Calculated properties

| Compound | Symmetry | Case | Functional | Remark | Electron effective mass [m_e] |
|---|---|---|---|---|---|
| monoclinic lithium yttrium bromide (LiYBr₄) | C2/m | - | r2SCAN+D3(BJ) | doubtful | 1.06 |
| rhombohedral sodium thulium scandium telluride (Na₄Tm₃ScTe₈) | R-3m | - | r2SCAN+rVV10 | - | 0.60 |
| monoclinic strontium osmium oxide (Sr₁₁Os₄O₂₄) | C2/c | - | r²SCAN | - | 9.40 |
| monoclinic CuSbSeTe | C2/m | - | rev-vdW-DF2 | doubtful: the gap is so narrow that the bands may be inverted | 0.10 |
| β-berlinite (aluminum phosphate) | - | - | r²SCAN | - | 0.54 |
| monoclinic C₁₀H₁₈N₂O₆ | P2₁ | - | r2SCAN+rVV10 | - | 17.00 |
| Ba2SnO2S2 | P21/m | - | GGA-PBEsol | - | 0.49 |
| monoclinic lanthanum yttrium scandium oxide (La₃YSc₄O₁₂) | Pm | - | r²SCAN | - | 1.60 |
| cubic barium chromium tantalum oxide (Ba₂CrTaO₆) | Fm-3m | - | r2SCAN+U | - | 0.70 |
| monoclinic tin hafnium bromide (SnHfBr₆) | C2/m | - | rev-vdW-DF2 | doubtful | 0.61 |
| inverse spinel magnesium orthostannate | Imma | - | r²SCAN | - | 0.34 |
| monoclinic Ca₃Al₂GaSi₂TaO₁₄ | C2 | - | r²SCAN | - | 1.35 |
| hannebachite (Ca₂(SO₃)₂·H₂O) | - | - | r²SCAN | - | 3.00 |
| orthorhombic Na₂CdHfSe₂Te₂ | Fmm2 | - | AM05 | doubtful | 0.46 |
| tetragonal Cs₂MnI₂Br₄ | I4/mmm | - | r2SCAN+U+rVV10 | - | 0.42 |
| Ag2Zn2SiO5 | C2 | - | r2SCAN, without spin-orbit coupling, over all directions | - | 0.30 |
| monoclinic C₂₂H₁₄BrN₃ | Cc | - | r2SCAN+rVV10 | - | 36.00 |
| triclinic C₁₉H₁₁N₃ | P-1 | - | r2SCAN+rVV10 | - | 24.00 |
| tetragonal cesium silver cadmium telluride (CsAgCdTe₂) | I-4m2 | - | mTASK | - | 0.32 |
| monoclinic BaLaCoTaO₆ | Cm | - | r2SCAN+U | - | 3.40 |
| orthorhombic calcium vanadium oxide (Ca₂VO₃) | Immm | - | BLYP | doubtful | 1.29 |
| hexagonal strontium tantalum oxide (SrTa₄O₁₁) | P6₃22 | - | r²SCAN | - | 2.80 |
| cubic francium platinum iodide (Fr₂PtI₆) | Fm-3m | - | r2SCAN+rVV10 | - | 0.40 |
| rhombohedral cerium neptunium oxide (Ce₃NpO₈) | R-3m | - | r²SCAN | - | 13.00 |
| monoclinic zinc gallium vanadium oxide (ZnGa₂VO₆) | C2/c | - | r2SCAN+U | - | 4.50 |
| hexagonal RbHgNO₃Cl₂ | P6₃/mmc | constrained to the CsHgNO₃Cl₂ lattice | SG4 | doubtful: it relaxed to a cell whose proportions differ from the given one's by over 8% | 1.03 |
| rhombohedral Lu₂GeBr₂ | R-3m | - | r2SCAN+rVV10 | - | 0.34 |
| monoclinic magnesium tin oxide (MgSn₂O₃) | C2/m | biaxially strained by -1% in the (001) plane | r2SCAN+D3(BJ) | - | 0.63 |
| PtH2Cl6 | C2/c | - | r2SCAN+rVV10 | - | 24.00 |
| orthorhombic Cs₃BO₃ (cesium orthoborate) | Pbam | - | r²SCAN | - | 0.49 |
| cubic zinc iridium telluride (ZnIr₂Te₄) | Fd-3m | - | r2SCAN+rVV10 | - | 0.46 |
| orthorhombic Pb₅ZrTi₄O₁₅ (PZT 20/80) | Cmm2 | - | r²SCAN | - | 1.20 |